Simulation summary

r2SCAN meta-GGA run on ThCr2Si2-type Rh2BaAs2 (remark: metallic, and in good metals electrons carry most of the heat) finished: electronic thermal conductivity by Wiedemann Franz at 300 K = 19 W/(m K), bulk over shear modulus = 1.99, longitudinal sound speed = 4.24 km/s, transverse sound speed = 2.33 km/s, mean sound speed = 2.59 km/s, Debye temperature = 278 K, minimum lattice thermal conductivity = 0.64 W/(m K)
r2SCAN+rVV10 run on P63/mmc Ta2AlC(0001) on Pm-3m SrZrO3(110) finished: shortest distance across = 2.12 Å, interface dipole = 2.50 eV
r2SCAN meta-GGA run on GaZn5Sc6 in Cmmm finished: mean interband ε2 from 800 to 2500 nm = 11
r2SCAN meta-GGA run on NiLa2Sb (010) surface in Pnma, thickness t = 4.5 Å finished: surface energy = 1.0 J/m²